DFT results

DFT (r2SCAN) run on aluminum oxychloride (Pmmn) finished: exfoliation energy (E_exf) = 3.1 meV/Å²
r²SCAN+rVV10 run on BeFH (C2/m) finished: exfoliation energy (E_exf) = 9.3 meV/Å²
r²SCAN+D4 run on tungsten sulfoselenide (R3m) finished: exfoliation energy (E_exf) = 21.4 meV/Å²
r²SCAN+rVV10 run on AsSSbTe (P2₁/m) finished: exfoliation energy (E_exf) = 17.6 meV/Å²
r²SCAN+rVV10 run on Si2O3ClF (P3) finished: exfoliation energy (E_exf) = 6.5 meV/Å²
r²SCAN+D3 run on I₇SeTa₃ (P3m1) finished: exfoliation energy (E_exf) = 20.0 meV/Å²
r²SCAN+D4 run on yttrium oxychloride (R3̄m), orbitals: Cl O Y finished: exfoliation energy (E_exf) = 9.8 meV/Å², Cl s contribution to the monolayer valence band maximum = 0.0 %, Cl p-orbital character of the VBM in the freestanding monolayer = 36 %, O s contribution to the monolayer valence band maximum = 0.0 %, O p-orbital character of the VBM in the freestanding monolayer = 60 %, Y s contribution to the monolayer valence band maximum = 0.0 %
r²SCAN+rVV10 run on O₆Sb₂U (C2/m) finished: exfoliation energy (E_exf) = 35.7 meV/Å²